Calculated properties

We ran DFT (r2SCAN) on Sr3Al2O5Te (P4/mmm, No. 123) and found that its cell volume V is 166.1 Å³, its number of atoms in the cell is 11 and its volume per atom is 15.10 Å³. When ScHfCu2 (Pm, No. 6) is calculated with DFT-PBEsol (remark: doubtful), the cell volume V is 66.20 Å³ and the number of formula units Z is 1. When Mg2SbCl (R3m, No. 160) is calculated with PBE+D3(BJ), the cell volume V (hexagonal axes, Z = 3) is 298.3 Å³ and the volume per atom is 24.86 Å³. We ran r2SCAN+rVV10 on TlBiW2O8 (C2/c, No. 15) and found that its cell volume V is 657.6 Å³, its number of atoms in the cell is 48 and its volume per atom is 13.70 Å³. When oxygen (O) (Cmcm, No. 63) is calculated with BLYP+D3(BJ), the cell volume V (8 atoms) is 96.38 Å³. We ran r2SCAN+U on K4PuO5 (P-1, No. 2) and found that its cell volume V (Z = 2) is 354.6 Å³. We ran DFT (r2SCAN) on BeZn2Te3 (Cmc21) and found that its cell volume V (Z = 4) is 634.4 Å³. We ran DFT (r2SCAN) on Mn6FeSnN2 (P4/mmm) and found that its cell volume V is 128.9 Å³, its number of atoms in the cell is 10 and its volume per atom is 12.89 Å³. We ran DFT (r2SCAN) on Ca4MgAl2Si3O14 (P1, No. 1) and found that its cell volume V is 302.4 Å³ and its number of formula units Z is 1. When FePd13 (C2/m, No. 12) is calculated with DFT (r2SCAN), the cell volume V (Z = 2) is 426.2 Å³. We ran DFT (LDA) on NbMoTe4 (P-3m1, No. 164) and found that its cell volume V (12 atoms) is 296.3 Å³. We ran optB86b-vdW on cadmium monosulfide (CdS) (P3221, No. 154) (remark: doubtful) and found that its cell volume V is 121.7 Å³, its number of formula units Z is 3 and its volume per atom is 20.29 Å³. We ran PET-OMAD-S (machine-learned potential) on RbCaSb (P4/nmm, No. 129) and found that its cell volume V (Z = 2) is 237.5 Å³. When GaVGe2 (P3m1, No. 156) is calculated with DFT-PBEsol, the cell volume V (Z = 2) is 152.1 Å³. When Ga4P3As (P-43m, No. 215) is calculated with DFT-PBEsol, the cell volume V is 165.8 Å³ and the number of formula units Z is 1. We ran DFT (r2SCAN) on KNCO (R3m, No. 160) and found that its cell volume V (hexagonal axes) is 237.7 Å³ and its number of atoms in the cell is 12.